DFT results

The (110) surface of Ag2GeTe2Se [Cmc21] was studied in r²SCAN+rVV10, where its surface energy γ equals 0.32 J/m².
The (11-26) surface of CdIn4As4Se [R3m] was studied in r²SCAN+rVV10, where its surface energy γ equals 0.84 J/m².